| compound | symmetry | theory | result |
|---|---|---|---|
| CaTl2SnSe4 | I-42m, tetragonal | r²SCAN+rVV10 | volume of the conventional unit cell 457.9 Å³; number of atoms in the cell 16 |
| In4PBiSb2 | R3m, rhombohedral | LDA | volume of the conventional unit cell (hexagonal axes, 24 atoms) 770.4 Å³ |
| Sc2BiSbO8 | Immm, orthorhombic | HISS+SOC | volume of the conventional unit cell 288.8 Å³; number of formula units Z 2; volume per atom 12.03 Å³ |
| Zr2Ru6C | Fm-3m | PBEsol | volume of the conventional unit cell (Z = 4) 499.6 Å³; volume per atom 13.88 Å³ |
| Rh2Sn5 | C2/c, monoclinic | r2SCAN | volume of the conventional unit cell 603.1 Å³; number of formula units Z 4 |
| YSc2Al2N5 | R3m, rhombohedral | MACE-MPA-0 (machine-learned potential) | volume of the conventional unit cell (hexagonal axes) 327.0 Å³; number of formula units Z 3 |
| Cu3NbSe3Te | R3m, rhombohedral | PBEsol | volume of the conventional unit cell (hexagonal axes, Z = 3) 544.6 Å³; volume per atom 22.69 Å³ |
| RbLi(NO3)2 | P1, triclinic | r2SCAN | volume of the conventional unit cell 147.2 Å³; number of atoms in the cell 10 |